Simulation summary

According to strained cells' levels (r2SCAN, without spin-orbit coupling), sulvanite-type copper niobium selenide has a deformation potential constant E1 for electrons of 2.4 eV.